First-principles data

Calculations on HfZr2Ni [P4/mmm] with HISS (remark: without LO-TO splitting) yield a top optical phonon of 181 cm-1.
Calculations on PbZn4S3Se2 [Imm2] with hybrid DFT (HSE06) yield a calculated smallest direct gap of 2.276 eV.
With SevenNet-0 (machine-learned potential), we obtain for HfMoC2 [R3m] an energy of formation of -0.41 eV/atom.
With DFT (r2SCAN), we obtain for CsZnF4 [C2/c] a hole mass (normal to the bc plane) of 2.3 m_e, a hole mass (along b) of 3.1 m_e and a hole mass (along c) of 3.3 m_e.
With DFT (r2SCAN), we obtain for Er2CoGa8 [P4/mmm] a width of hyperbolic range of 0.00 eV and a mean interband ε2 from 800 to 2500 nm of 38.
Calculations on Ag5Zn2Al5 [C2/m] with DFT (r2SCAN) yield a mean Bader charge (Ag) of -0.57 e, a mean Bader charge (Zn) of -0.02 e and a mean Bader charge (Al) of 0.58 e.
With DFT (r2SCAN), we obtain for Ni5Al6 [Immm] (+1% equibiaxial strain in (001)) a volume of 12.7 Å³/atom.
With DFT (r2SCAN), we obtain for Fe2Bi3 [R-3c] a states at the Fermi level of 0.55 per eV per atom.